* Pd6Sn2Ge (P-62m): r2SCAN (remark: metallic, and in good metals electrons carry most of the heat) Pugh's ductility index (B/G) 3.55, longitudinal speed of sound 4.42 km s⁻¹, speed of sound (transverse waves) 2.00 km s⁻¹, average sound speed v_avg 2.25 km s⁻¹, TD 264 K, theoretical minimum κL 0.72 W m⁻¹ K⁻¹
* La3YAs4 (Cmmm, orthorhombic): r2SCAN+rVV10 Pugh's ductility index (B/G) 1.57, longitudinal speed of sound 4.81 km s⁻¹, speed of sound (transverse waves) 2.82 km s⁻¹, average sound speed v_avg 3.13 km s⁻¹, TD 306 K, theoretical minimum κL 0.63 W m⁻¹ K⁻¹
* Rb3InP2 (P-1, triclinic): r2SCAN+rVV10 Pugh's ductility index (B/G) 2.03, longitudinal speed of sound 2.94 km s⁻¹, speed of sound (transverse waves) 1.61 km s⁻¹, average sound speed v_avg 1.79 km s⁻¹, TD 164 K, theoretical minimum κL 0.32 W m⁻¹ K⁻¹
* ZnVSiO5 (P-1): r2SCAN+U Pugh's ductility index (B/G) 1.96, longitudinal speed of sound 7.24 km s⁻¹, speed of sound (transverse waves) 3.99 km s⁻¹, average sound speed v_avg 4.44 km s⁻¹, TD 598 K, theoretical minimum κL 1.7 W m⁻¹ K⁻¹